Simulation summary

With r²SCAN, we obtain for hexagonal SrLiPO₄ a unit cell volume (14 atoms) of 181.3 Å³ and a volume per atom of 12.95 Å³.
With r²SCAN, we obtain for beta1-Ni₃Si a unit cell volume of 41.60 Å³ and a number of atoms in the cell of 4.
With LDA, we obtain for PdZn [R-3m] a unit cell volume (hexagonal axes, Z = 3) of 82.72 Å³.
Calculations on AlGaIn₂P₄ [P3m1, No. 156] with GFN1-xTB (tight binding) yield a unit cell volume of 192.1 Å³, a number of atoms in the cell of 8 and a volume per atom of 24.01 Å³.
With PET-MAD-S 1.6 (machine-learned potential), we obtain for rutile NbO₂ [P4₂/mnm, No. 136] a unit cell volume (Z = 2) of 70.75 Å³.
Calculations on double perovskite Ba2ScNbO6 [Fm-3m] with RPBE yield a unit cell volume (Z = 4) of 585.5 Å³ and a volume per atom of 14.64 Å³.
With HSE06, we obtain for Tl2TiO5 [C2/m] a unit cell volume of 408.3 Å³ and a number of atoms in the cell of 32.
Calculations on Sc3TiRh2 [P4mm] with optB88-vdW yield a unit cell volume (6 atoms) of 109.7 Å³.